Computed values

[r2SCAN meta-GGA] MnP (space group Cmcm): cell volume V = 90.62 Å³, number of atoms in the cell = 8, volume per atom = 11.33 Å³
[MS2] LaLuO3 (lanthanum lutetium oxide) (space group R-3c, rhombohedral): cell volume (hexagonal axes) = 439.1 Å³, number of formula units Z = 6
[PBE+D3(BJ)] CO2 (space group I-42d, tetragonal): volume of the conventional unit cell = 92.55 Å³, number of atoms in the cell = 12
[DFT (PBEsol)] beta-NaFeO2-type SnMgN2: unit-cell volume = 222.8 Å³, number of formula units Z = 4